Calculated properties

Formula; Symmetry; Method; Result
ordered Mg2.5Hg0.5Ga; No. 140; DFT-r2SCAN; "unit-cell volume 655.4 Å³; number of atoms in the cell 32"
C10H4F2O2Se; No. 62; r2SCAN+D3(BJ); volume of the conventional unit cell (Z = 4) 869.2 Å³
Li2VBiO6 (lithium vanadium bismuth oxide); No. 146; PET-OMAD-S (machine-learned potential); volume of the conventional unit cell (hexagonal axes, Z = 3) 327.7 Å³
argyrodite-type Ag7AsS6; -; RPBE; "unit cell volume 1296 Å³; number of formula units Z 4; volume per atom 23.14 Å³"
Ba2CuZn; R3m; MACE-MPA-0 (machine-learned potential); cell volume (hexagonal axes, 12 atoms) 461.8 Å³
B2 ScIr; No. 221; DFT-PBEsol; cell volume V (2 atoms) 32.44 Å³
VNbO4 (vanadium niobium oxide); No. 109; DFT-PBEsol; conventional cell volume (24 atoms) 258.6 Å³
ordered AlP0.625Sb0.375; No. 38; PET-OMat-S (machine-learned potential); "cell volume (32 atoms) 767.7 Å³; volume per atom 23.99 Å³"
fluorite-type SrF2; -; PET-MAD-S 1.6 (machine-learned potential); "unit cell volume 194.6 Å³; number of formula units Z 4"
GaAl3SbPAs2; No. 38; PET-OMat-S (machine-learned potential); "cell volume 389.8 Å³; number of formula units Z 2"
VMo6 intermetallic; No. 12; DFT-r2SCAN; unit cell volume (Z = 2) 214.9 Å³
LaRhAgGa2; P4/nmm; DFT-r2SCAN; "volume of the unit cell 200.5 Å³; number of formula units Z 2; volume per atom 20.05 Å³"